r²SCAN+rVV10 gives Sb-121 Mossbauer data on Ca₃Ga₂Sb₄ in #15 a mean isomer shift δ with respect to InSb of 0.87 mm/s.

r²SCAN+rVV10 gives Sb-121 Mossbauer data on Hg₂Sb₃Br in #15 a mean isomer shift δ with respect to InSb of -1.54 mm/s.

r²SCAN gives Sb-121 Mossbauer data on Sc₆Sb₅As in #12 a mean isomer shift δ with respect to InSb of 1.26 mm/s.